Computed values

r2SCAN+rVV10 shifted to the HSE06 gap predicts that YPSe3S (P-1) has a computed absorption onset relative to the band gap of 0.57 eV, a photon energy at which the direct absorption coefficient reaches 10 μm⁻¹ of 3.39 eV, an α_dir(589 nm) of 0.00 per μm and an ideal PCE at 0.5 μm absorber thickness (direct transitions only) of 10.0 %. r2SCAN+rVV10 shifted to the HSE06 gap gives PbBi2Se4 (R-3m) a computed absorption onset relative to the band gap of 0.55 eV, a photon energy at which the direct absorption coefficient reaches 10 μm⁻¹ of 1.80 eV, an α_dir(589 nm) of 18 per μm and an ideal PCE at 0.5 μm absorber thickness (direct transitions only) of 20.3 %. r2SCAN+rVV10 shifted to the HSE06 gap predicts that CdFeCl14 (P1) has a computed absorption onset relative to the band gap of 0.02 eV, a photon energy at which the direct absorption coefficient reaches 10 μm⁻¹ of 0.79 eV and an ideal PCE at 0.5 μm absorber thickness (direct transitions only) of 22.8 %. r2SCAN+U+rVV10 shifted to the HSE06 gap predicts that C12H18Mn3N4O18 (P-1) has a computed absorption onset relative to the band gap of 0.14 eV, a photon energy at which the direct absorption coefficient reaches 10 μm⁻¹ of 3.90 eV, an α_dir(589 nm) of 0.00 per μm and an ideal PCE at 0.5 μm absorber thickness (direct transitions only) of 3.9 %. r2SCAN+U shifted to the HSE06 gap predicts that FeScIrO6 (P-31c) has a computed absorption onset relative to the band gap of 0.39 eV, a photon energy at which the direct absorption coefficient reaches 10 μm⁻¹ of 1.89 eV, an α_dir(589 nm) of 23 per μm and an ideal PCE at 0.5 μm absorber thickness (direct transitions only) of 21.2 %. r2SCAN+U shifted to the HSE06 gap predicts that EuNi2V2O8 (R-3) has a computed absorption onset relative to the band gap of 0.01 eV, a photon energy at which the direct absorption coefficient reaches 10 μm⁻¹ of 1.78 eV, an α_dir(589 nm) of 8.7 per μm and an ideal PCE at 0.5 μm absorber thickness (direct transitions only) of 23.1 %. r2SCAN shifted to the HSE06 gap gives MgSiAsP (I212121) a computed absorption onset relative to the band gap of 0.79 eV, a photon energy at which the direct absorption coefficient reaches 10 μm⁻¹ of 3.21 eV, an α_dir(589 nm) of 0.018 per μm and an ideal PCE at 0.5 μm absorber thickness (direct transitions only) of 6.8 %. r2SCAN shifted to the HSE06 gap predicts that Cs2CrPu3O12 (R-3m) has a computed absorption onset relative to the band gap of 0.15 eV, a photon energy at which the direct absorption coefficient reaches 10 μm⁻¹ of 2.32 eV, an α_dir(589 nm) of 2.5 per μm and an ideal PCE at 0.5 μm absorber thickness (direct transitions only) of 20.5 %. r2SCAN+U+rVV10 shifted to the HSE06 gap gives AgCrBr4 (P2/m) a computed absorption onset relative to the band gap of 0.28 eV, a photon energy at which the direct absorption coefficient reaches 10 μm⁻¹ of 2.02 eV, an α_dir(589 nm) of 20 per μm and an ideal PCE at 0.5 μm absorber thickness (direct transitions only) of 19.3 %. r2SCAN+U+rVV10 shifted to the HSE06 gap gives MnF6 (P-1) a computed absorption onset relative to the band gap of 0.25 eV, a photon energy at which the direct absorption coefficient reaches 10 μm⁻¹ of 2.33 eV, an α_dir(589 nm) of 0.00 per μm and an ideal PCE at 0.5 μm absorber thickness (direct transitions only) of 16.1 %. r2SCAN+rVV10 shifted to the HSE06 gap predicts that BaSnP2Se8 (P-3) has a computed absorption onset relative to the band gap of 0.52 eV, a photon energy at which the direct absorption coefficient reaches 10 μm⁻¹ of 1.46 eV, an α_dir(589 nm) of 23 per μm and an ideal PCE at 0.5 μm absorber thickness (direct transitions only) of 15.2 %. r2SCAN shifted to the HSE06 gap gives BaAg2SiO4 (I-42m) a computed absorption onset relative to the band gap of 1.43 eV, a photon energy at which the direct absorption coefficient reaches 10 μm⁻¹ of 4.95 eV, an α_dir(589 nm) of 0.00 per μm and an ideal PCE at 0.5 μm absorber thickness (direct transitions only) of 1.0 %. r2SCAN shifted to the HSE06 gap gives KRhF6 (R-3m) a computed absorption onset relative to the band gap of 0.04 eV, a photon energy at which the direct absorption coefficient reaches 10 μm⁻¹ of 2.09 eV and an ideal PCE at 0.5 μm absorber thickness (direct transitions only) of 7.3 %. r2SCAN+rVV10 shifted to the HSE06 gap gives K2TiBr4Cl2 (C2/m) a computed absorption onset relative to the band gap of 0.24 eV, a photon energy at which the direct absorption coefficient reaches 10 μm⁻¹ of 3.02 eV, an α_dir(589 nm) of 0.00 per μm and an ideal PCE at 0.5 μm absorber thickness (direct transitions only) of 6.4 %. r2SCAN+rVV10 shifted to the HSE06 gap predicts that HgGe2I4 (R-3m) has a computed absorption onset relative to the band gap of 0.20 eV, a photon energy at which the direct absorption coefficient reaches 10 μm⁻¹ of 2.92 eV, an α_dir(589 nm) of 0.00 per μm and an ideal PCE at 0.5 μm absorber thickness (direct transitions only) of 10.6 %. r2SCAN shifted to the HSE06 gap with spin–orbit coupling gives Cs3La2BiSe6 (C2/m) a computed absorption onset relative to the band gap of 0.06 eV, a photon energy at which the direct absorption coefficient reaches 10 μm⁻¹ of 2.75 eV, an α_dir(589 nm) of 0.00 per μm and an ideal PCE at 0.5 μm absorber thickness (direct transitions only) of 7.9 %.